[DFT (r2SCAN)] PuAl4 in Imma: shear modulus μ = 59 GPa, Young's modulus = 142 GPa
[DFT (r2SCAN)] monoclinic K2Ba5Nb8O26 in Cm, monoclinic: dominant facet family's share of the equilibrium crystal shape (ECS) area = 57 %
[r2SCAN+rVV10] Al27.5Hf12.4O48.1N12 glass (remark: a learned potential made the glass): Cahill-Watson-Pohl minimum thermal conductivity at T = 300 K = 1.2 W/(m K), Cahill minimum lattice thermal conductivity κ_min at high temperature = 1.4 W/(m K), longitudinal elastic wave speed = 6.05 km s⁻¹, transverse sound velocity = 3.30 km s⁻¹
[DFT (r2SCAN)] monoclinic Li2MnPtO6 in C2, monoclinic: enthalpy of formation = -1.38 eV per atom